Simulation summary

r²SCAN+rVV10 predicts that C9H5BrO2 (space group No. 4) has a Br 4p orbital occupancy per atom of 5.0 and a normalized first moment of the occupied Br 4p projected density of states about the VBM of -2.42 eV. r²SCAN gives α′-Ag3In (space group Pm-3m) (+5.4% shear strain between [110] and [001]) a lowest optical phonon frequency at Γ (imaginary shown as negative) of 84.13 cm^-1. r²SCAN+rVV10 gives YbAuBi (space group P63mc) an average interband ε₂ between 800 and 2500 nm of 20. vdW-DF3-opt2 gives double perovskite lanthanum magnesium titanate an E_form of -3.51 eV/atom. r²SCAN gives CoLaN3 (space group No. 2) a stiffness coefficient c24 of -10.4 GPa, a stiffness coefficient c25 of -2.2 GPa, a stiffness coefficient c26 of -15.4 GPa, a stiffness coefficient c34 of -0.6 GPa, a stiffness coefficient c35 of -40.7 GPa and a stiffness coefficient c36 of 7.1 GPa. r²SCAN predicts that La3N4Nb2P2 (space group No. 139) has a DOS at the Fermi level of 0.20 per eV per atom. r²SCAN+U gives RaCuFeF7 (space group C2) a theoretical smallest direct gap of 1.41 eV and a theoretical band-gap energy (incl. SOC) of 1.40 eV. r²SCAN+rVV10 with HSE06 band edges predicts that the F_S defect in bismuth thiophosphate (BiPS4) (space group No. 73) (16f (0.1, 0.11, 0.5), growth conditions giving the lowest defect formation energy) has a defect formation energy of the +1 charge state for EF at the valence band edge of -1.18 eV and a defect formation energy of the -1 charge state for EF at the valence band edge of 2.89 eV. r²SCAN gives RuSnY2 (space group No. 123) (remark: metallic, and in good metals electrons carry most of the heat) a bulk/shear modulus ratio of 2.53, a compressional wave velocity of 4.16 km/s, a transverse elastic wave velocity vt of 2.12 km/s, a mean acoustic wave velocity of 2.37 km/s, a Debye temperature θD of 247 K and a minimum lattice thermal conductivity κ_min of 0.57 W/mK. r²SCAN gives CuGa3As2Te2 (space group P-4m2) a magnetic moment of 0.00 μ_B/atom. r²SCAN+rVV10 gives Br7In4 (space group No. 15) an E_form of -0.86 eV/atom. r²SCAN+U predicts that LuUO4 (space group R-3m) has a theoretical E_gap of 1.38 eV.